Computed values

BaMgZnSn₂ (I4̄m2, No. 119) | r²SCAN | density ρ 5.57 g/cm3
GeTaO₄ (Pmmn, No. 59) | r²SCAN | density ρ 6.65 g/cm3 | E_hull (compound itself excluded from the hull) 46 meV atom⁻¹ | energy of cohesion 6.30 eV per atom